With GW (G0W0 from r2SCAN), we obtain for Ca2MgSe3 (P-3m1, no. 164) (cell parameters taken from Ca2MgS3) a computed minimum direct band gap of 4.633 eV.

Calculations on TlIF6 (R-3m, no. 166) with HSEsol yield a computed minimum direct band gap of 4.776 eV and a median of the optical transition energies of 9.149 eV.

With DFT (LDA), we obtain for C18H10Cl2O2Te2 (P21/c, no. 14) a computed minimum direct band gap of 1.012 eV.

With r2SCANh, we obtain for Cu4Hg2SnGeSe8 (Amm2, no. 38) (under +0.75% shear between [010] and [100]) a computed minimum direct band gap of 0.297 eV.

Calculations on Mg3S2Se (R3m, no. 160) with SOGGA11-X yield a computed minimum direct band gap of 5.785 eV.

In experiments on unstrained GaAs (cubic, F-43m), the band gap is 1.4 eV (298 K). Calculations on GaAs (under +0.75% shear between [110] and [001]) with DFT-PBEsol yield a computed minimum direct band gap of 0.386 eV.

Calculations on Al2S2Se (Imm2, no. 44) with hybrid DFT (HSE06) yield a computed minimum direct band gap of 2.168 eV.

With OFR2, we obtain for ZnCdAt4 (P2221) (+3.6% shear strain between [010] and [001]) a computed minimum direct band gap of 1.950 eV.

Calculations on B3N2P (I-4m2) (at 3 GPa) with GFN1-xTB (tight binding) yield a computed minimum direct band gap of 3.998 eV.

Calculations on LaSe2(001) (P21/c, no. 14) (12.6 Å slab) with DFT (r2SCAN) yield a computed minimum direct band gap of 1.454 eV.

With hybrid DFT (HSE06), we obtain for InO (I4/mmm) (+2% biaxial strain in the (001) plane) a computed minimum direct band gap of 1.301 eV.

Calculations on a sheet of PtTeCl2 (P-1) (1 layer) with rev-vdW-DF2 yield a computed minimum direct band gap of 1.520 eV.

With HSE06+D3, we obtain for Mg2ZnI6 (C2/m) (on the lattice of Mg2CdI6) a computed minimum direct band gap of 3.555 eV.

With r2SCAN0, we obtain for CaBi2ZrO6 (R3) a computed minimum direct band gap of 5.439 eV.

Calculations on Na2NbVS4 (P-6m2) with DFT (LDA) yield a computed minimum direct band gap of 0.521 eV.

With DFT (r2SCAN), we obtain for BeZn3Se4 (P-43m, no. 215) (+3% axial strain along [001] at fixed cross-section) a computed minimum direct band gap of 2.289 eV.

Calculations on NaBaSF (P4/nmm, no. 129) (under uniaxial strain of +1.2% in the [001] direction) with PBEsol+D3(BJ) yield a computed minimum direct band gap of 3.429 eV.

Calculations on pyrophyllite dehydroxylate (Al2Si4O11) with SCAN+rVV10 yield a computed minimum direct band gap of 4.644 eV.

With hybrid DFT (HSE06), we obtain for KNaS (Pnma, no. 62) a computed minimum direct band gap of 2.554 eV.

With TASK, we obtain for Cs2Ac2SeS3 (Pm, no. 6) (under uniaxial strain of +0.8% in the [100] direction) a computed minimum direct band gap of 4.155 eV.

Calculations on NaBrF2 (R-3m, no. 166) (-1.2% (0001) biaxial strain) with hybrid DFT (HSE06) yield a computed minimum direct band gap of 3.220 eV, a median of the optical transition energies of 10.98 eV, a total energy per atom referenced to zero strain of 1.056 meV per atom and a ⟨σ∥⟩ (tension positive) of -0.519 GPa.

Calculations on AlPO4 (P6422, no. 181) (-2% (0001) biaxial strain) with r2SCAN+rVV10 yield a computed minimum direct band gap of 6.120 eV.

Calculations on BaPbTi2O6 (P4mm) with OFR2 yield a computed minimum direct band gap of 2.272 eV.

With hybrid DFT (HSE06), we obtain for MgZn2F6(10-10) (P-31m, no. 162) (17.7 Å slab) a computed minimum direct band gap of 6.923 eV.

Measurements on unstrained CdSe (hexagonal, P63mc) find a band gap of 1.7 eV. With hybrid DFT (HSE06), we obtain for CdSe (Fm-3m, no. 225) (+2% (001) biaxial strain) (remark: doubtful) a computed minimum direct band gap of 1.766 eV.

With hybrid DFT (HSE06), we obtain for CaAgAs (F-43m) a computed minimum direct band gap of 0.290 eV.

With HSE06+D3, we obtain for C28H10F8Te4 (P21/c, no. 14) a computed minimum direct band gap of 2.038 eV and a directionally averaged hole effective mass (harmonic mean) of 1.860 mₑ.

Calculations on Al5Sb3Se3 (Pmm2, no. 25) (+2.4% axial strain along [010] at fixed cross-section) with DFT-PBEsol yield a computed minimum direct band gap of 0.664 eV.

Calculations on HfNb2O7 (Pa-3, no. 205) (external pressure of 4 GPa) with hybrid DFT (HSE06) yield a computed minimum direct band gap of 5.582 eV.

With hybrid DFT (HSE06), we obtain for Cu2InAlSe4 (I-4, no. 82) (-0.75% (001) biaxial strain) a computed minimum direct band gap of 1.514 eV, a total energy per atom referenced to zero strain of 0.565 meV per atom and a ⟨σ∥⟩ (tension positive) of -0.527 GPa.

With r2SCAN0, we obtain for matlockite-type BaFI (P4/nmm) a computed minimum direct band gap of 6.053 eV.

Calculations on oxammite (C2H10N2O5) (+1.6% (100) biaxial strain) with HSE06+D3 yield a computed minimum direct band gap of 5.142 eV, a total energy per atom referenced to zero strain of 0.498 meV per atom and a ⟨σ∥⟩ (tension positive) of 0.975 GPa.